Task: estimate the r²SCAN result for Ta2MoSi2N6 (P63/mmc, hexagonal).
Answer: formation energy from the elements -1.11 eV atom⁻¹